Calculated properties

rhombohedral ZnAlSbTe in R3m by r2SCAN+rVV10, harmonic, at constant volume -> C_V(298 K) from r2SCAN harmonic phonons 93.2 J/(mol K)
orthorhombic titanium(III) oxide (Ti2O3) in Immm by r2SCAN, harmonic, at constant volume -> C_V(298 K) from r2SCAN harmonic phonons 95.5 J/(mol K) [observed: Ti2O3 (R-3c): heat capacity 23.27 cal/(mol K) (298 K)]
trigonal Rb₆Ba₂Pd in P3̄m1 by r2SCAN+rVV10, harmonic, at constant volume -> C_V(298 K) from r2SCAN harmonic phonons 223.2 J/(mol K)
triclinic magnesium orthosilicate (Mg2SiO4) in P1 by r2SCAN, harmonic, at constant volume -> C_V(298 K) from r2SCAN harmonic phonons 117.6 J/(mol K) [observed: Mg2SiO4 (olivine, Pnma): heat capacity 28.21 cal/(mol K) (298 K)]
rhombohedral Cs₁₀Si₄Te₃ in R3m by r2SCAN+rVV10, harmonic, at constant volume -> C_V(298 K) from r2SCAN harmonic phonons 410 J/(mol K)
theta-tantalum nitride (TaN) by r2SCAN, harmonic, at constant volume -> C_V(298 K) from r2SCAN harmonic phonons 37.0 J/(mol K) [observed: TaN (phase not stated): heat capacity 41.9 J/(mol K) (298.15 K)]
rhombohedral Y₃ScP₄ in R3̄m by r2SCAN, harmonic, at constant volume -> C_V(298 K) from r2SCAN harmonic phonons 181.6 J/(mol K)
monoclinic Sc₅GeTe₅ in C2/m by r2SCAN+rVV10, harmonic, at constant volume -> C_V(298 K) from r2SCAN harmonic phonons 262 J/(mol K)
cubic Ta₄H₃ in I4̄3d by r2SCAN, harmonic, at constant volume -> C_V(298 K) from r2SCAN harmonic phonons 101.5 J/(mol K)
cubic PmAu₅ in F4̄3m by r2SCAN, harmonic, at constant volume -> C_V(298 K) from r2SCAN harmonic phonons 147.0 J/(mol K)
trigonal Na₅Ca₂SF₂ in P3̄m1 by r2SCAN, harmonic, at constant volume -> C_V(298 K) from r2SCAN harmonic phonons 237 J/(mol K)
In5As3Se3 in Pmm2 by r2SCAN+rVV10, harmonic, at constant volume -> C_V(298 K) from r2SCAN harmonic phonons 262 J/(mol K)
orthorhombic PrCuZn in Pnma by r2SCAN, harmonic, at constant volume -> C_V(298 K) from r2SCAN harmonic phonons 72.9 J/(mol K)
tetragonal CaAl₂SiN₄ in I4̄2m by r2SCAN, harmonic, at constant volume -> C_V(298 K) from r2SCAN harmonic phonons 127.2 J/(mol K)
hexagonal Ti₃GaC₂ in P6₃/mmc, element: Ga by r2SCAN, harmonic, at constant volume -> C_V(298 K) from r2SCAN harmonic phonons 112.8 J/(mol K)
Co2P in Fm-3m by r2SCAN, harmonic, at constant volume -> C_V(298 K) from r2SCAN harmonic phonons 63.0 J/(mol K) [observed: Co2P (Pnma): heat capacity 64.8 J/(mol K) (298 K)]